Crystal  Symmetry  Method  Result
AlGaAg2O4  P-6m2  MACE-MPA-0+D3(BJ) (machine-learned potential)  unit cell volume 187.4 Å³; number of atoms in the cell 16
SnHgAu2SeTe3  Cm  HSE06  unit cell volume (Z = 2) 508.5 Å³
hcp nickel  P63/mmc  LDA  cell volume V (2 atoms) 20.08 Å³; volume per atom 10.04 Å³
InTe  Fm-3m  PBE+D3  cell volume 244.7 Å³; number of formula units Z 4
TaAg2LiSe4  I-4  SG4  volume of the conventional unit cell (Z = 2) 402.3 Å³
Sb4S2SeTe3  Imm2  r²SCAN  volume of the unit cell (20 atoms) 586.1 Å³
Ga5PAs4  I-4  PET-OMat-S (machine-learned potential)  volume of the conventional unit cell 463.8 Å³; number of formula units Z 2; volume per atom 23.19 Å³
Al4GaP4Sb  R3m  PET-OMat-S (machine-learned potential)  unit cell volume (hexagonal axes) 674.2 Å³; number of formula units Z 3
Zr6RuAl2  P-62m  r²SCAN  unit cell volume 185.8 Å³; number of atoms in the cell 9
La2RbCsO4  P-6m2  r²SCAN  unit cell volume 163.6 Å³; number of formula units Z 1
In5AlP6  P-4m2  LDA  unit cell volume (Z = 1) 288.0 Å³
Pb3Ba  R-3m  r²SCAN  cell volume (hexagonal axes) 1233 Å³; number of formula units Z 9
MnCd2O4  Fmmm  PBEsol  unit cell volume 314.8 Å³; number of atoms in the cell 28
molybdenum trioxide-II  P21/m  optB88-vdW  unit-cell volume (Z = 2) 101.9 Å³
TaMoC2  P-6m2  PET-MAD-S 1.6 (machine-learned potential)  cell volume (4 atoms) 43.91 Å³; volume per atom 10.98 Å³
Si2CGe  P3m1  PET-OMat-S (machine-learned potential)  volume of the conventional unit cell (Z = 1) 61.15 Å³
Be3SiPS2Cl3  I212121  r2SCAN+rVV10  unit cell volume (40 atoms) 724.0 Å³
SnGe  P63mc  SevenNet-l3i5 (machine-learned potential)  volume of the unit cell 116.6 Å³; number of formula units Z 2
ScInN2  R-3m  PET-OMat-S (machine-learned potential)  unit cell volume (hexagonal axes) 147.4 Å³; number of formula units Z 3
HfWC2  P-6m2  r²SCAN  unit cell volume 46.18 Å³; number of formula units Z 1; volume per atom 11.54 Å³
half-Heusler IrTaGe  -  PBEsol  unit cell volume (Z = 4) 211.9 Å³
LuAgS2  R-3m  r2SCAN+rVV10  cell volume V (hexagonal axes, Z = 3) 244.2 Å³
gallium antimonide (GaSb)  -  r²SCAN  cell volume 231.1 Å³; number of atoms in the cell 8
calcium ferrite-type CaAl2O4  Pnma  r²SCAN  cell volume V (28 atoms) 262.6 Å³; volume per atom 9.380 Å³
Au5Cr  C2/m  PET-OMat-S (machine-learned potential)  unit cell volume 208.9 Å³; number of atoms in the cell 12; volume per atom 17.41 Å³
Cs14Cu11O13  C2  r²SCAN  unit cell volume (76 atoms) 2055 Å³; volume per atom 27.04 Å³
AlNiGe  P4/nmm  PBEsol  unit cell volume (Z = 2) 85.11 Å³
Cd2SeTe  R-3m  PET-OMat-S (machine-learned potential)  unit cell volume (hexagonal axes) 315.2 Å³; number of atoms in the cell 12
Zr2Ti2PdAu  I-4m2  r²SCAN  unit cell volume (Z = 4) 447.2 Å³; volume per atom 18.63 Å³
Cu14CoGa5S20  I-4  r²SCAN  volume of the conventional unit cell 1438 Å³; number of atoms in the cell 80
Ta5As4  I4/m  r2SCAN+rVV10  unit-cell volume 329.8 Å³; number of atoms in the cell 18
WInAl5O12  P1  PBE  unit cell volume (19 atoms) 189.1 Å³